Simulation summary

r2SCAN run on monoclinic Zn2Si2As3P (C2, monoclinic), V_Zn×, Zn-rich finished: E_f = 2.76 eV
r2SCAN run on tetragonal AgMg2GaS4 (I-42m, tetragonal), V_Ag×, Ag-rich finished: E_f = 1.66 eV
r2SCAN run on rhombohedral NbSn2S6 (R-3, rhombohedral), Sn_Nb×, 36-atom supercell, referenced to the pure elements (remark: doubtful: it includes the strain energy of another functional's geometry) finished: E_f = 1.88 eV
r2SCAN run on anti-ThCr2Si2-type La2BiO2, V_Bi×, Bi-rich finished: E_f = 1.02 eV
LDA run on rhombohedral Hf2IrAl3 (R-3m, rhombohedral), Hf_Ir×, 24-atom supercell, referenced to the pure elements finished: E_f = 2.87 eV
MACE-MPA-0 (machine-learned potential) run on trigonal HfZrC (P3m1, trigonal), V_Zr×, 27-atom supercell, referenced to the pure elements finished: E_f = 4.26 eV
r2SCAN run on BaLaGaO4 (P212121), neutral O vacancy, site 4a at 0.15 0.75 0.46, O-rich finished: E_f = 4.74 eV
rSCAN run on monoclinic SrPb2O2Cl2 (C2/m, monoclinic), V_Pb×, 28-atom supercell, referenced to the pure elements (remark: doubtful: it includes the strain energy of another functional's geometry) finished: E_f = 4.81 eV